Computed values

compound  symmetry  theory  result
LuPd2Ag  C2/m  HSE12s  unit cell volume 140.7 Å³; number of atoms in the cell 8; volume per atom 17.59 Å³
Au1 Ba2 Pt5  #10  DFT (r2SCAN)  unit cell volume (Z = 1) 200.5 Å³; volume per atom 25.06 Å³
Br1 Cl3 Cs1 Re1  #40  r2SCAN+rVV10  unit cell volume (72 atoms) 2143 Å³
CuGaTe2  P-4m2  r2SCAN+rVV10  unit cell volume (4 atoms) 107.6 Å³
Au1 Bi3 Ni1  #11  SG4  unit cell volume 238.1 Å³; number of atoms in the cell 10; volume per atom 23.81 Å³
Ge1 N4 Si1 Zn2  #31  hybrid DFT (HSE06)  unit cell volume 172.5 Å³; number of atoms in the cell 16; volume per atom 10.78 Å³
Ag1 Al3  #194  DFT (r2SCAN)  unit cell volume (8 atoms) 143.6 Å³
LiSeAsS  Cm  DFT (r2SCAN)  unit cell volume (Z = 2) 164.9 Å³
N4 Ta3 W1  #44  DFT (PBEsol)  unit cell volume 167.6 Å³; number of formula units Z 2
Ba1 S1 Se1 Te1  #25  hybrid DFT (HSE06)  unit cell volume (4 atoms) 120.5 Å³
Sn2GeC  P-6m2  DFT (PBEsol)  unit cell volume 182.8 Å³; number of atoms in the cell 8
As2 Fr2 Ga2 O1  #12  hybrid DFT (HSE06)  unit cell volume 390.8 Å³; number of formula units Z 2
Hf3 In1 N4  #221  r2SCAN+SOC  unit cell volume 95.95 Å³; number of formula units Z 1; volume per atom 11.99 Å³
TaPd  P4/mmm  DFT (r2SCAN)  unit cell volume (Z = 1) 32.22 Å³
Cu1 Ir2 Zn5  #139  DFT (PBEsol)  unit cell volume (Z = 2) 210.1 Å³; volume per atom 13.13 Å³
Li2Hg2S3  I213  HSE06+D3  unit cell volume 675.6 Å³; number of atoms in the cell 28; volume per atom 24.13 Å³
C1 K2 P2  #139  DFT (r2SCAN)  unit cell volume 379.0 Å³; number of formula units Z 2
Ir1 Ta14 W1  #65  DFT (r2SCAN)  unit cell volume (Z = 2) 561.3 Å³
Y3Ga2SiGe  Cm  hybrid DFT (HSE06)  unit cell volume (Z = 2) 306.0 Å³
Ca1 Cl2 H2 Rb2  #123  DFT (LDA)  unit cell volume (Z = 1) 178.0 Å³; volume per atom 25.43 Å³
Ag1 Sn1  #141  PET-OMat-S (machine-learned potential)  unit cell volume 178.2 Å³; number of atoms in the cell 8
Hf3Os3GeSb2  P-62m  DFT (r2SCAN)  unit cell volume 160.6 Å³; number of formula units Z 1; volume per atom 17.84 Å³
TlCaNdCl6  P-31c  r2SCAN+rVV10  unit cell volume 577.4 Å³; number of atoms in the cell 18; volume per atom 32.08 Å³
Ga3 Pt2  #194  DFT (PBEsol)  unit cell volume 169.5 Å³; number of formula units Z 2